Simulation summary

| crystal | symmetry | system | method | remark | result |
|---|---|---|---|---|---|
| Mg5 Zr1 | C2/m | - | r2SCAN meta-GGA | - | real part of the dielectric constant at a wavelength of 633 nm -11; imaginary part of the dielectric constant at a wavelength of 633 nm 24 |
| Cd1 Cs2 Mg1 P2 | P-4m2 | - | r²SCAN+rVV10 | - | energy above hull (E_hull) 0.0 meV/atom; atomisation energy per atom 2.62 eV per atom; crystal density 4.49 g/cm3 |
| Bi2Ir2O7 (111) (Fd-3m) on La2O2Se (0001) (P-3m1) | - | - | r²SCAN+rVV10 | this method failed a lab check: work of separation | W_sep 1.15 J/m2 |
| BiTaO4 | Pbcn | - | r2SCAN meta-GGA | - | optical dielectric constant calculated with r2SCAN 5.37 |
| Sc2 Si1 | P4/nmm | - | r2SCAN meta-GGA | - | density of states at the Fermi level 0.65 per eV per atom |
| Sb2 Zn1 | P2_1/c | temperature: 300 | r2SCAN meta-GGA | - | κL along the highest-κ direction at 300 K (r2SCAN, BTE) 8.80 W/mK; isotropic average of the lattice thermal conductivity tensor at 300 K without isotopic disorder (phonon Boltzmann equation, r2SCAN meta-GGA) 6.80 W/mK; four-phonon scattering fraction for heat-carrying modes at 300 K from the Boltzmann transport equation with r2SCAN 11.3 %; mean free path above which phonons carry half of the heat at 300 K (Boltzmann transport, r²SCAN) 147.8 nm; aa component of the lattice thermal conductivity tensor at 300 K (BTE with r2SCAN force constants) 5.66 W/mK; phonon thermal conductivity along b at 300 K from r²SCAN Boltzmann transport calculations 5.85 W/mK |
| CuSe2 (001) (Pnnm) on Rh (111) (Fm-3m), fit 3 | - | - | r²SCAN+rVV10 | - | W_sep 2.88 J/m2; minimum distance across the interface d_min 2.37 Å; CPD -0.0122 eV |
| O6 Sr2 Ti1 Zr1 | Pm | - | DFT (PBEsol) | - | polycrystalline P-wave velocity 5.498 km/s; transverse wave speed cT in a polycrystalline solid 2.830 km/s; Debye temperature (elastic) 365.4 K |
| LiBe2GaSe4 | I-4 | - | r²SCAN+rVV10 | - | crystal density 4.37 g/cm3; ΔE vs. competing phases 30 meV/atom; atomisation energy per atom 3.87 eV per atom |
| Ba1 In1 La1 Zn3 | P3m1 | - | HSE06 hybrid DFT | - | V/N 28 A^3/atom |
| Sb2 Se1 | P2/m | - | r²SCAN+rVV10 | - | E_f -0.1 eV per atom |
| S4 Se1 Zn5 | I-4m2 | - | r²SCANh | - | calculated direct band gap 3.07 eV; crystal density 4.39 g/cm3; ΔE vs. competing phases 6 meV/atom |
| Ca1 O6 S2 | - | scandium at the calcium position in a sheet, 1 in 4 | DFT (PBEsol) | - | electron affinity 2.5 eV |
| Br6 Li1 Pa1 Rb1 | P-31c | - | r²SCAN+rVV10 | - | net magnetization 0.1 μ_B/atom |
| Al2 Co3 Mn1 | P-3m1 | +1.5% uniaxial strain along [0001] | DFT (PBEsol) | - | average DOS within approximately ±0.4 eV of the Fermi level 0.622 states/eV per atom; spin polarization around the Fermi energy 54.16 %; largest atomic spin magnetic moment 2.699 μ_B; energy relative to the unstrained structure 2.798 meV/atom; uniaxial stress σ (positive in tension) 5.255 GPa |
| N3 Y2 Zr1 | P-3m1 | at 16 GPa | HSE06 hybrid DFT | - | lowest zone-center optical phonon frequency (negative if imaginary) 155.4 cm⁻¹ |